Calculated properties

Cu3V2O8 (P-1) was studied in DFT-HSE06, where its unit cell volume equals 166.1 Å³, its number of formula units Z equals 1 and its volume per atom equals 12.78 Å³.
CrV2Ti (No. 71) was studied in DFT-PBEsol, where its volume of the unit cell equals 105.9 Å³ and its number of atoms in the cell equals 8.
Within DFT (LDA), CdMgSe2 (No. 122) is found to have a cell volume V of 418.1 Å³, a number of formula units Z of 4 and a volume per atom of 26.13 Å³.
Within DFT (LDA), AlGaNiCu (No. 99) is found to have a cell volume (4 atoms) of 47.89 Å³ and a volume per atom of 11.97 Å³.
Within LAK, RbTl2AsF6 (No. 225) is found to have a volume of the unit cell of 804.4 Å³ and a number of atoms in the cell of 40.
TaCs2SBr5 (No. 107) was studied in DFT-r2SCAN, where its cell volume (Z = 2) equals 634.1 Å³.
ordered InP0.25As0.25Sb0.5 (No. 115) was studied in rSCAN, where its unit cell volume equals 246.8 Å³ and its number of atoms in the cell equals 8.
Within DFT-r2SCAN, CaHg2O2 (C2/m) is found to have a conventional cell volume (Z = 4) of 376.6 Å³.